{"formula": "ordered Cd0.2Zn0.8O", "sg": "I-4", "xc": "PBEsol", "volume of the conventional unit cell (20 atoms) [Å³]": 250.1}
{"formula": "Cs2InI5", "sg": "P4/mmm", "xc": "LDA", "volume of the conventional unit cell (Z = 1) [Å³]": 370.9, "volume per atom [Å³]": 46.36}
{"formula": "Ti3SnO", "sg": "Cmcm", "xc": "r²SCAN", "volume of the conventional unit cell (Z = 4) [Å³]": 296.2}
{"formula": "fcc elemental tin", "xc": "revPBE+D3(BJ)", "volume of the conventional unit cell (4 atoms) [Å³]": 106.1, "volume per atom [Å³]": 26.53}